Crystal & Symmetry & Theory & Net moment [μB per formula unit] \\
\hline
RhSbSe & P213 & DFT (r2SCAN) & 0.00 \\